Computed values

r2SCAN gives Ba2MgF6 (I4/mmm) a lowest q = 0 optical phonon frequency ν_opt (minus sign if imaginary) of 81.21 cm⁻¹, a mean electronic dielectric constant ε_∞ of 2.402, a n_∞ (orientational average) of 1.550 and a n_e − n_o of -0.010.
rVV10 gives ordered MoS₁.₅Te₀.₅ (P3m1) a lowest q = 0 optical phonon frequency ν_opt (minus sign if imaginary) of 26.91 cm⁻¹.
HSE06 predicts that GaAgTe₄ (P2/m) (at a pressure of 1 GPa) has a lowest q = 0 optical phonon frequency ν_opt (minus sign if imaginary) of 46.05 cm⁻¹.
PET-OMat-S (machine-learned potential) predicts that MgMn₃Hg₂Te₆ (C2) has a lowest q = 0 optical phonon frequency ν_opt (minus sign if imaginary) of 23.14 cm⁻¹.
r2SCAN predicts that CsAuSe₃ (C2/c) (+3.6% shear, axes [001] and [010]) has a lowest q = 0 optical phonon frequency ν_opt (minus sign if imaginary) of 15.71 cm⁻¹.
r²SCAN+D3(BJ) gives Cd₆S₅Se (P31m) a lowest q = 0 optical phonon frequency ν_opt (minus sign if imaginary) of 38.85 cm⁻¹, a mean electronic dielectric constant ε_∞ of 5.553 and a n_∞ (orientational average) of 2.356.
r2SCAN predicts that InGa2As3 (Cmc21) has a lowest q = 0 optical phonon frequency ν_opt (minus sign if imaginary) of 42.92 cm⁻¹, an isotropic average of the lattice thermal conductivity tensor at 300 K of 17.61 W/m·K and an average lattice thermal conductivity of the isotopically pure crystal at 300 K of 17.73 W/m·K.
r²SCAN+D3(BJ) gives Ba₂SH₂ (P3̄m1) (at a pressure of 1.5 GPa) a lowest q = 0 optical phonon frequency ν_opt (minus sign if imaginary) of 76.03 cm⁻¹, a mean electronic dielectric constant ε_∞ of 3.980, a n_∞ (orientational average) of 1.995 and a n_e − n_o of 0.008.
r2SCAN gives Sr₃Hf₃Sb₂P₄ (P1̄) a lowest q = 0 optical phonon frequency ν_opt (minus sign if imaginary) of 71.90 cm⁻¹.
r2SCAN predicts that CaNiN (P4₂/mmc) has a lowest q = 0 optical phonon frequency ν_opt (minus sign if imaginary) of 74.16 cm⁻¹.
PBEsol gives NbMoSnC (P3̄m1) a lowest q = 0 optical phonon frequency ν_opt (minus sign if imaginary) of 64.09 cm⁻¹.
MACE-MPA-0 (machine-learned potential) predicts that FeSi (P6/mmm) (on the lattice of FeGe) has a lowest q = 0 optical phonon frequency ν_opt (minus sign if imaginary) of 52.56 cm⁻¹.
PET-MAD-S 1.6+D3(BJ) (machine-learned potential) gives RbTaF₆ (Fm3̄m) a lowest q = 0 optical phonon frequency ν_opt (minus sign if imaginary) of 49.89 cm⁻¹.
HSE06 predicts that Li₃Pb (Fm3̄m) (at a pressure of 3 GPa) has a lowest q = 0 optical phonon frequency ν_opt (minus sign if imaginary) of 227.3 cm⁻¹.
PET-OMAD-S (machine-learned potential) gives Ta₂Au₂In (I4/mmm) a lowest q = 0 optical phonon frequency ν_opt (minus sign if imaginary) of 68.13 cm⁻¹.
r2SCAN gives Mg4RhAg (P4/mmm) (at 1.5 GPa) a lowest q = 0 optical phonon frequency ν_opt (minus sign if imaginary) of 69.94 cm⁻¹.